{"compound": "hexagonal PrRu3B2", "space_group": "P6/mmm", "method": "r²SCAN", "phonon cutoff energy [meV]": 83}
{"compound": "AgCu2PS4", "space_group": "Pmn21", "system": "interstitial Ag", "method": "r2SCAN with HSE06 band edges", "(+1/-1) transition level above the valence band [eV]": 1.81, "(+1/-1) transition level below the conduction band [eV]": 0.61}
{"compound": "non-crystalline Al0.72Si0.22Ba0.06O1.58", "method": "r2SCAN+rVV10", "remark": "a learned potential made the glass", "optical dielectric constant": 2.67, "static permittivity ε_s": 7.81}
{"compound": "orthorhombic Sr2Au2ZnSi5", "space_group": "Amm2", "method": "PET-OMat-S (machine-learned potential)", "bulk modulus B_0 [GPa]": 70}